At the r²SCAN+U+rVV10 level, Mg7Sb10O18Br8 (P-1) shows an interlayer sliding barrier of 6.93 meV/Å^2.
According to r²SCAN+rVV10, AgV2S4 (P3m1) has an interlayer sliding barrier of 2.60 meV/Å^2 and a sliding energy barrier (higher value if there are two interlayer gaps) of 2.60 meV/Å^2.
According to r²SCAN+rVV10, GdI2 (gadolinium diiodide) (P63/mmc) has an interlayer sliding barrier of 1.18 meV/Å^2.
According to r²SCAN+rVV10, Sn2Te5 (C2/m) has an interlayer sliding barrier of 6.26 meV/Å^2.